Simulation summary

- C5H5NO (space group P41212): r2SCAN+D3(BJ) unit cell volume 431.1 Å³, number of formula units Z 4
- CeCu4Al2 (space group I4/mmm): r2SCAN unit cell volume (Z = 2) 212.8 Å³
- tetragonal Eu₂CaH₄Br₂ (space group I4/mmm): r2SCAN unit cell volume 332.1 Å³, number of atoms in the cell 18
- orthorhombic Co₂Zn₃Y (space group Cmmm): PBEsol unit cell volume (Z = 2) 176.9 Å³
- Ac2TlIn (space group Fm-3m): r2SCAN unit cell volume (16 atoms) 559.2 Å³
- tetragonal Mo₂CaO₄ (space group I4̄m2): r2SCANh unit cell volume (28 atoms) 334.0 Å³
- TaNb4N5 (space group P-6m2): PBEsol unit cell volume 106.5 Å³, number of formula units Z 1, volume per atom 10.65 Å³
- trigonal InPd₂Au (space group P3m1): rVV10 unit cell volume 73.59 Å³, number of atoms in the cell 4
- orthorhombic Ti₆TaZrSi₈ (space group Pmm2): r2SCAN unit cell volume 240.9 Å³, number of atoms in the cell 16
- tetragonal AuRb₅O₂Te (space group P4/mmm): PBEsol unit cell volume 297.1 Å³, number of atoms in the cell 9
- tetragonal B₂CS (space group I4̄2d): LDA unit cell volume 136.2 Å³, number of atoms in the cell 16
- orthorhombic CoFeMn₄Ge₄ (space group Pmm2): r2SCAN unit cell volume 143.5 Å³, number of formula units Z 1
- cubic SnGe₇ (space group P4̄3m): r2SCAN unit cell volume 194.6 Å³, number of formula units Z 1
- cubic NiRuWTi (space group F4̄3m): rSCAN unit cell volume (16 atoms) 223.2 Å³, volume per atom 13.95 Å³
- Al12As9SbP2 (space group Pm): PET-MAD-S 1.6 (machine-learned potential) unit cell volume 552.3 Å³, number of atoms in the cell 24, volume per atom 23.01 Å³
- tetragonal TaSiP (space group P4/nmm): LDA unit cell volume 87.49 Å³, number of atoms in the cell 6
- cubic BiLaNaSb₃O₁₁ (space group P23): r2SCAN unit cell volume (68 atoms) 872.4 Å³
- hexagonal Ga₅CoLa₃ (space group P6̄2m): r2SCAN unit cell volume 198.0 Å³, number of atoms in the cell 9, volume per atom 22.00 Å³
- Ti5CuSb2 (space group I4/mcm): r2SCAN unit cell volume (Z = 4) 555.2 Å³, volume per atom 17.35 Å³
- orthorhombic Ru₄Cs₂As₃P (space group Amm2): N12 unit cell volume 470.6 Å³, number of formula units Z 2
- Cd2Mg3Zn5Te10 (space group Pm): PBEsol unit cell volume 615.6 Å³, number of formula units Z 1, volume per atom 30.78 Å³
- orthorhombic SnAg₂Se₂Te (space group Cmc2₁): PET-OMAD-S (machine-learned potential) unit cell volume (24 atoms) 688.7 Å³
- monoclinic BiSb₃Se₂Te₄ (space group Cm): PET-OMAD-S (machine-learned potential) unit cell volume (Z = 2) 609.5 Å³, volume per atom 30.47 Å³
- K3RbGe2As4 (space group Cm): HSE06 unit cell volume 639.2 Å³, number of formula units Z 2
- In3AlGa2Sb6 (space group C2): PBEsol unit cell volume 760.0 Å³, number of atoms in the cell 24
- monoclinic ordered As₂Te₂Se₀.₅S₀.₅ (space group P2/m): HSE06+D3(BJ) unit cell volume (10 atoms) 241.0 Å³, volume per atom 24.10 Å³
- monoclinic AgPt₈Pd₂ (space group C2/m): r2SCAN unit cell volume (Z = 2) 338.2 Å³
- wurtzite HgTe (space group P63mc): PBEsol unit cell volume (4 atoms) 139.2 Å³, volume per atom 34.80 Å³
- monoclinic BiLaO₃ (space group C2/m): r2SCAN+U unit cell volume 734.0 Å³, number of formula units Z 8
- cubic Sn₂Ir (space group Fm3̄m): r2SCAN+rVV10 unit cell volume (12 atoms) 255.2 Å³
- matlockite-type BaFCl (space group P4/nmm): optB88-vdW unit cell volume 143.6 Å³, number of formula units Z 2, volume per atom 23.93 Å³
- orthorhombic ordered Al₂Se₂Te₀.₅S₀.₅ (space group Pmm2): HSE06 unit cell volume 561.8 Å³, number of atoms in the cell 20